{"formula": "Mg2Cd3Se5", "sg": "I-4m2", "xc": "r2SCAN+rVV10", "mean net atomic charge of Mg from Bader analysis [e]": 1.65, "mean net atomic charge of Cd from Bader analysis [e]": 0.81, "mean net atomic charge of Se from Bader analysis [e]": -1.15}
{"formula": "Ca3IrSi3", "sg": "Cmcm", "xc": "r²SCAN", "intensity reflection coefficient at 450 nm [%]": 43, "intensity reflection coefficient at 550 nm [%]": 46, "intensity reflection coefficient at 633 nm [%]": 44, "intensity reflection coefficient at 650 nm [%]": 45}